Computed values

formula; space group; functional; result
CsNaThF₆; Cc, monoclinic; r2SCAN meta-GGA; "cell volume 659.5 Å³; number of formula units Z 4; volume per atom 18.32 Å³"
InGaAs₂; Cmmm, orthorhombic; MACE-MPA-0 (machine-learned potential); "cell volume 1357 Å³; number of formula units Z 12"
titanium mononitride; P6₃/mmc, hexagonal; DFT (PBEsol); "cell volume 76.79 Å³; number of formula units Z 4"
cesium hydrogen sulfide; I4/m, tetragonal; DFT-LDA; "cell volume (24 atoms) 547.1 Å³; volume per atom 22.79 Å³"
CaHgF₂I₂; R3̄m, rhombohedral; DFT (PBE); "cell volume (hexagonal axes) 662.9 Å³; number of atoms in the cell 18; volume per atom 36.83 Å³"
AuInO₂; R3̄m, rhombohedral; r2SCAN meta-GGA; "cell volume (hexagonal axes) 177.9 Å³; number of atoms in the cell 12"
BaCaZr₂O₆; Pmm2, orthorhombic; MACE-MPA-0 (machine-learned potential); cell volume (10 atoms) 151.4 Å³
LaBr₂I; P2₁/m, monoclinic; DFT (PBEsol); "cell volume 259.9 Å³; number of formula units Z 2"
CdHg₂Te₃; P3m1, trigonal; LAK; cell volume (6 atoms) 227.2 Å³
Ti₂Ge₃SiF₁₈; P1̄, triclinic; r2SCAN meta-GGA; "cell volume 804.5 Å³; number of formula units Z 2; volume per atom 16.76 Å³"
LiEuPSe₄; Ama2, orthorhombic; AM05; "cell volume 693.3 Å³; number of atoms in the cell 28"
BaAuZn₂Sn; I4mm, tetragonal; r2SCAN meta-GGA; "cell volume (Z = 2) 241.1 Å³; volume per atom 24.11 Å³"
K3Ba2F8; Cmmm; r2SCAN meta-GGA; cell volume (26 atoms) 492.7 Å³
PtPd; P-6m2; PET-OMAD-S (machine-learned potential); "cell volume 29.59 Å³; number of formula units Z 1; volume per atom 14.80 Å³"
CdZnSe₂; P3m1, trigonal; DFT (PBEsol); "cell volume 100.4 Å³; number of formula units Z 1; volume per atom 25.10 Å³"
Li₂NiO₂; Immm, orthorhombic; r2SCAN meta-GGA; "cell volume 92.01 Å³; number of formula units Z 2; volume per atom 9.201 Å³"
D024 HfPt₃; -; r2SCAN meta-GGA; cell volume (Z = 4) 257.4 Å³
chalcopyrite CdGeP2; I-42d; r2SCAN meta-GGA; "cell volume 359.5 Å³; number of atoms in the cell 16"
tantalum monocarbide; P6₃mc, hexagonal; DFT (PBEsol); "cell volume 219.6 Å³; number of formula units Z 8"
In₆PN₂Sb₃; Cm, monoclinic; DFT (PBEsol); "cell volume (24 atoms) 624.0 Å³; volume per atom 26.00 Å³"
CsIF₂; P6₃/mmc, hexagonal; BLYP; "cell volume 285.7 Å³; number of atoms in the cell 8; volume per atom 35.71 Å³"
CsAgO; I4/mmm, tetragonal; PBE+D3(BJ); "cell volume 649.5 Å³; number of formula units Z 8"
SrYS2; Fd-3m; r2SCAN meta-GGA; "cell volume (64 atoms) 1522 Å³; volume per atom 23.78 Å³"
ScInO3; R3c; DFT (PBEsol); "cell volume (hexagonal axes, 30 atoms) 365.9 Å³; volume per atom 12.20 Å³"
SnZrI₆; R3̄, rhombohedral; AM05; "cell volume (hexagonal axes) 980.7 Å³; number of atoms in the cell 24"
Sr₂ZrPbO₆; Pmma, orthorhombic; r2SCAN meta-GGA; cell volume (20 atoms) 286.2 Å³
Ba₃NpHf₂O₉; P3̄m1, trigonal; r2SCAN meta-GGA; "cell volume 232.2 Å³; number of formula units Z 1"
lithium fluoride; -; DFT (PBEsol); cell volume (8 atoms) 64.37 Å³
NbMoNi₄Al₂; P4/mmm, tetragonal; PET-OMat-S (machine-learned potential); "cell volume (8 atoms) 105.2 Å³; volume per atom 13.15 Å³"
InAlO₃; R3, rhombohedral; DFT (PBE); "cell volume (hexagonal axes) 348.0 Å³; number of atoms in the cell 30; volume per atom 11.60 Å³"
Ga2AsSb; P3m1; DFT (PBE); "cell volume 107.3 Å³; number of formula units Z 1; volume per atom 26.84 Å³"
LaCe₂PbSn₆; Cmmm, orthorhombic; r2SCAN meta-GGA; "cell volume (20 atoms) 567.2 Å³; volume per atom 28.36 Å³"